Simulation summary

Calculations on O_i at the NiSi(010)/Si(001) interface (incorporated dose: 0.84x10^14 at/cm2) with r²SCAN (remark: another sort of site lies lower; an idealized interface; this method failed its lab check) yield a segregation energy relative to bulk silicon of -0.42 eV, an E(solute at interface) − E(solute in bulk NiSi) of -2.91 eV and a Δφ_Bn, doped minus clean interface of -0.01 eV.